Simulation summary

ThCaRb2O4 [#10] by MACE-MPA-0 (machine-learned potential) → cell volume (Z = 1) 152.1 Å³
ZrSiO4 (zirconium silicate) [#5] by DFT (PBEsol) → unit-cell volume (Z = 4) 560.8 Å³
Sr2TaNO3 [Cmcm] by r2SCAN+rVV10 → unit cell volume (28 atoms) 409.4 Å³
BeMoB [#47] by r2SCAN meta-GGA → unit cell volume 55.74 Å³, number of formula units Z 2, volume per atom 9.290 Å³
InAsTe3 [#12] by HSE06 hybrid DFT → cell volume 710.6 Å³, number of atoms in the cell 20
α-calcium by HSE06 hybrid DFT → volume of the unit cell (4 atoms) 175.1 Å³, volume per atom 43.78 Å³
Fe2(OH)3Cl (ferrous hydroxychloride) [#6] by r2SCAN+rVV10 → cell volume (9 atoms) 97.02 Å³
Al3Ir3WSi2 [#65] by r2SCAN meta-GGA → unit cell volume 486.4 Å³, number of atoms in the cell 36